| crystal | space group | theory | result |
|---|---|---|---|
| Ge4Ni15Pt | P4/mmm | r2SCAN | energy above hull 27 meV/atom; cohesive energy 4.74 eV/atom; states at Fermi level 0.88 per eV per atom; unenhanced Sommerfeld coefficient 41.6 mJ/(mol K²); density 10.11 g/cm³; formation energy with spin-orbit coupling -0.187 eV/atom |
| Cu5Sn4 with Au substituted for 3 of the 15 Cu atoms and Bi for 2 of the 12 Sn atoms | - | r2SCAN | volume change on forming from the elements -5.71 %; heat of formation -0.0287 eV/atom; energy above competing phases 0.044 eV/atom |